DFT results

When Na₅NbO₅ [C2/c] is calculated with r2SCAN meta-GGA, the electron Frohlich coupling is 2.48, the electron polaron binding is 160 meV, the electron polaron mass is 0.93 m_e, the hole Frohlich coupling is 9.69 and the mean longitudinal polar phonon is 62 meV.
When orthorhombic zinc tin nitride [Pna2₁] is calculated with r2SCAN meta-GGA, the electron Frohlich coupling is 0.198, the electron polaron binding is 15 meV, the electron polaron mass is 0.079 m_e, the hole Frohlich coupling is 0.845, the hole polaron binding is 63 meV and the hole polaron mass is 1.6 m_e.
We ran r2SCAN+rVV10 and r2SCAN on InSbS4 [P2/m] and found that its electron Frohlich coupling is 0.862, its electron polaron binding is 30 meV, its electron polaron mass is 0.65 m_e, its hole Frohlich coupling is 1.16, its hole polaron binding is 41 meV and its hole polaron mass is 1.1 m_e.
We ran r2SCAN meta-GGA on delafossite AgInO2 [R-3m] and found that its electron Frohlich coupling is 0.657, its electron polaron binding is 42 meV, its electron polaron mass is 0.36 m_e, its hole Frohlich coupling is 1.61 and its hole polaron binding is 104 meV.
When TlNbOBr4 [C2] is calculated with r2SCAN+rVV10 and r2SCAN, the electron Frohlich coupling is 3.57, the electron polaron binding is 80 meV, the hole Frohlich coupling is 2.62, the hole polaron binding is 57 meV, the hole polaron mass is 1.3 m_e and the mean longitudinal polar phonon is 20 meV.
We ran r2SCAN+rVV10 and r2SCAN on GeInSe₃ [P3̄1m] and found that its electron Frohlich coupling is 0.426, its electron polaron binding is 9.3 meV, its electron polaron mass is 0.14 m_e, its hole Frohlich coupling is 1.31, its hole polaron binding is 29 meV and its hole polaron mass is 1.2 m_e.
When Ag2BeSiTe4 [I-4] is calculated with r2SCAN+rVV10 and r2SCAN, the electron Frohlich coupling is 0.219, the electron polaron binding is 6.0 meV, the electron polaron mass is 0.31 m_e, the hole Frohlich coupling is 0.221, the hole polaron binding is 6.0 meV and the hole polaron mass is 0.30 m_e.
When Sc2(SO3)3 [P63/m] is calculated with r2SCAN meta-GGA, the electron Frohlich coupling is 4.02, the electron polaron binding is 332 meV and the mean longitudinal polar phonon is 78 meV.
When F₃Mg₃N [Pm3̄m] is calculated with r2SCAN meta-GGA, the electron Frohlich coupling is 2.28, the electron polaron binding is 171 meV, the electron polaron mass is 0.64 m_e, the hole Frohlich coupling is 4.67, the hole polaron binding is 364 meV and the hole polaron mass is 7.2 m_e.
We ran r2SCAN meta-GGA on AlH₆LiMg [P321] and found that its electron Frohlich coupling is 1.13, its electron polaron binding is 147 meV, its electron polaron mass is 0.52 m_e and its mean longitudinal polar phonon is 128 meV.
We ran r2SCAN meta-GGA on auric oxide [Fdd2] and found that its electron Frohlich coupling is 0.240, its electron polaron binding is 16 meV, its electron polaron mass is 1.0 m_e, its hole Frohlich coupling is 0.364, its hole polaron binding is 24 meV and its hole polaron mass is 2.4 m_e.
When HgAl2Se4 [Fd-3m] is calculated with r2SCAN meta-GGA, the electron Frohlich coupling is 0.326, the electron polaron binding is 8.9 meV, the electron polaron mass is 0.072 m_e and the mean longitudinal polar phonon is 27 meV.
We ran r2SCAN meta-GGA on antifluorite dimagnesium carbide and found that its electron Frohlich coupling is 0.459, its electron polaron binding is 33 meV, its electron polaron mass is 0.30 m_e, its hole Frohlich coupling is 1.02 and its hole polaron binding is 74 meV.
We ran r2SCAN+rVV10 and r2SCAN on ordered ZnTe₀.₅Se₀.₅ [P3m1] and found that its electron Frohlich coupling is 0.323, its electron polaron binding is 9.0 meV, its electron polaron mass is 0.14 m_e, its hole Frohlich coupling is 0.661, its hole polaron binding is 19 meV and its hole polaron mass is 0.71 m_e.
When ordered Ga₀.₂₅Al₀.₇₅N [Cm] is calculated with r2SCAN meta-GGA, the electron Frohlich coupling is 0.648, the electron polaron binding is 70 meV, the electron polaron mass is 0.32 m_e, the hole Frohlich coupling is 1.63, the hole polaron binding is 177 meV and the hole polaron mass is 2.3 m_e.
We ran r2SCAN meta-GGA on Sr5(AsO4)3Cl [P63/m] and found that its electron Frohlich coupling is 3.03, its electron polaron binding is 131 meV, its electron polaron mass is 0.86 m_e and its mean longitudinal polar phonon is 42 meV.